Formula; Symmetry; Case; Functional; Remark; Result
W4Ti(111); C2/m; -; r2SCAN; -; surface energy 3.19 J/m2
I4/mmm Cs2HgO2(110) on Cmc21 Bi2GeO5(100); -; -; r2SCAN+rVV10; -; "work of separation 0.85 J/m²; shortest distance across 2.19 Å; interface dipole -2.28 eV"
Ag3CuBr6; P21/c; -; r2SCAN+rVV10; -; volume 25.5 Å³/atom
PtSi(111) (MnP structure)/Re(0001) interface; -; -; r2SCAN+rVV10; -; "work of separation 3.81 J/m²; work of adhesion (at most twice the metal's surface energy) 3.81 J/m²; contact angle 79 degrees; spacing 1.90 Å"
RuSc2Y; P4/mmm; -; r2SCAN; -; mean interband ε2 from 800 to 2500 nm 35
TaSrRbS4; P21/m; -; r2SCAN+rVV10; -; "electrons per atom (filled shells, Rb 4p) 6.0; band centre from the valence band top (filled shells, Rb 4p) -9.71 eV; electrons per atom (filled shells, Ta 5d) 3.7; electrons per atom (filled shells, S 3p) 4.8; band centre from the valence band top (filled shells, S 3p) -1.59 eV"
Zr2Pt2Ga; C2/c; (100) surface, 13.3 Å film; r2SCAN+SOC; -; work function 3.88 eV
Mg(ClO3)2·6H2O; P21/c; -; r2SCAN+rVV10; -; distance to the next valence band 0.00 eV
Cu2CoSe3; P63/mmc; -; HSE06+D3; -; formation energy -0.24 eV/atom
CrB(111)/BaCu2S2(100), coincidence cell 2; -; -; r2SCAN+rVV10 with HSE06 band edges; this method failed a lab check: a barrier's change between two metals on one substrate; "electron barrier 1.23 eV; hole barrier 0.800 eV"
Np2CdCs2Se6; C2/m; -; r2SCAN+rVV10; -; net magnetic moment 0.00 μB/atom
InYTeSe(11-20); R3m; outermost layer InYTeSe, subsurface InYTeSe; r2SCAN+rVV10; -; "outer atoms move out from slab middle (Y) -0.37 Å; outer atoms move out from slab middle (In) 0.35 Å; outer atoms move out from slab middle (Se) 0.03 Å; outer atoms move out from slab middle (Te) 0.20 Å"
HgTmFrSe3; Cmcm; -; r2SCAN+rVV10; 4f levels left out; "energy above hull 1 meV/atom; density 7.42 g/cm³; formation energy with spin-orbit coupling -1.427 eV/atom"
NdSrH5; I41md; -; r2SCAN; -; distance to the next valence band 1.43 eV
MnCr14V; Cmmm; -; r2SCAN; -; "electrons per atom (filled shells, V 3d) 3.9; band centre from the Fermi level (filled shells, V 3d) -1.76 eV; electrons per atom (filled shells, Cr 3d) 5.0; band centre from the Fermi level (filled shells, Cr 3d) -2.52 eV; electrons per atom (filled shells, Mn 3d) 5.6; band centre from the Fermi level (filled shells, Mn 3d) -3.38 eV"
Pr(0001) on top of CaWO4(112); -; -; r2SCAN+rVV10; -; "shortest distance across 2.35 Å; interface dipole -0.501 eV"
Cs2WO4; Pnma; -; r2SCAN; -; "electron mass (along b) 0.48 m_e; electron mass (along c) 0.54 m_e; electron mass (along a) 0.68 m_e"
BaRhZn; P4/nmm; -; r2SCAN; -; "field gradient Vzz (Ba) -0.39 ×10²¹ V/m²; field gradient's asymmetry (Ba) 0.00; quadrupole coupling size (Ba) 2.21 MHz; highest NQR line (Ba) 1.11 MHz; field gradient Vzz (Rh) 7.34 ×10²¹ V/m²; field gradient's asymmetry (Rh) 0.00"
Y2Hg9Ge4F24; P-1; -; r2SCAN+D4; -; states at Fermi level 0.054 per eV per atom
C17H17BrClNO3; P-1; -; r2SCAN+rVV10; -; "electron mass (at 16° from b) 1.3 m_e; electron mass (at 20° from the normal to the bc plane) 1.4 m_e"
InAl3Bi3As; R3m; -; r2SCAN; -; "shear modulus 26 GPa; Young's modulus 66 GPa"
ZrSi2 on GaN(000-1); -; -; r2SCAN with HSE06 band edges; this method failed its lab check; "electron barrier 0.64 eV; hole barrier 2.51 eV"
TlSnVCl6; P312; -; HSE06; -; sizes of the largest moments within atomic spheres (V) 1.77 μB
Sc2CuTeO6; P42/mnm; -; r2SCAN+rVV10; -; volume 12.3 Å³/atom